First-principles data

r²SCAN run on orthorhombic YScNi2Zn (Imm2, No. 44) finished: interband contribution to ε2 at 3 eV = 14, interband contribution to ε2 at 5 eV = 5.8